Simulation summary

r²SCAN gives a LaHoTi2O5S2(101) slab in I4mm, No. 107 a surface energy γ of 1.01 J m-2.
PBEsol gives a Ba2Nb2O7(110) slab in C2/m, No. 12 (film thickness 18.6 Å) a surface energy γ of 0.44 J m-2.
r²SCAN predicts that a MoPt3Si4(118) slab in Pnma, No. 62 has a surface energy γ of 1.87 J m-2.
r²SCAN gives the (21-30) surface of Lu2ReSi3 in P63/mmc a surface energy γ of 1.30 J m-2.
PET-MAD-S 1.6 (machine-learned potential) predicts that the (100) surface of BaMgPF in P4/nmm (8.6 Å film) has a surface energy γ of 0.87 J m-2.
r²SCAN predicts that the (111) surface of Fe5Ge2B in I4/mcm has a surface energy γ of 1.39 J m-2.
r2SCAN+D3(BJ) predicts that a hafnium(III) nitride(10-10) slab in P63/mmc, No. 194 (film thickness 8.1 Å) (remark: doubtful: it includes the strain energy of another functional's geometry) has a surface energy γ of 2.57 J m-2.
r2SCAN+rVV10 predicts that an Ag2HgGeTe4(213) slab in I-4, No. 82 (remark: may be polar) has a surface energy γ of 0.43 J m-2.
r²SCAN predicts that a Sc2Si2Se(20-23) slab in P-6m2, No. 187 has a surface energy γ of 0.79 J m-2.
r2SCAN+rVV10 predicts that a Mo2Tc(01-11) slab in P-3m1, No. 164 has a surface energy γ of 3.37 J m-2.
r²SCAN gives the (210) surface of Ba3PbMgUO9 in P4/nmm a surface energy γ of 1.00 J m-2.
r2SCAN+rVV10 predicts that the (311) surface of CuSb2 in Fm-3m has a surface energy γ of 0.41 J m-2.